Computed values

* NaCo2Mo2O10H3 in C2/m: r²SCAN+U electric field gradient Vzz at Na 0.85 ×10²¹ V/m², electric field gradient asymmetry η at the sodium nucleus 0.53, magnitude of the Na quadrupole coupling constant 2.13 MHz, highest Na NQR frequency 1.11 MHz, electric field gradient Vzz at Co 9.86 ×10²¹ V/m², electric field gradient asymmetry η at the cobalt nucleus 0.37
* Y5Ni in C2/m: r²SCAN electric field gradient Vzz at Ni 3.65 ×10²¹ V/m², electric field gradient asymmetry η at the nickel nucleus 0.40, magnitude of the Ni quadrupole coupling constant 14.3 MHz, highest Ni NQR frequency 7.33 MHz
* Ba2 O6 Re1 Yb1 in Fm-3m, cubic: r²SCAN electric field gradient Vzz at Ba 1.57 ×10²¹ V/m², electric field gradient asymmetry η at the barium nucleus 0.01, magnitude of the Ba quadrupole coupling constant 8.96 MHz, highest Ba NQR frequency 4.48 MHz, electric field gradient Vzz at O 3.24 ×10²¹ V/m², electric field gradient asymmetry η at the oxygen nucleus 0.00
* Ca1 O4 Pt2 in P42/mmc, tetragonal: r²SCAN electric field gradient Vzz at Ca -0.89 ×10²¹ V/m², electric field gradient asymmetry η at the calcium nucleus 0.86, magnitude of the Ca quadrupole coupling constant 0.877 MHz, highest Ca NQR frequency 0.173 MHz, electric field gradient Vzz at O 10.0 ×10²¹ V/m², electric field gradient asymmetry η at the oxygen nucleus 0.81